| formula | space group | case | method | unpaired-spin count for q = +3 | unpaired-spin count for q = +1 | unpaired-spin count for q = 0 | unpaired-spin count for q = -1 |
|---|---|---|---|---|---|---|---|
| BaThBr6 | Pmma, no. 51 | substitutional Se on the Br site (Se_Br), on the 4i (0.07, 0, 0.86) site | r2SCAN+rVV10 with HSE06 band edges | 0.00 | 0.00 | 1 | 0.00 |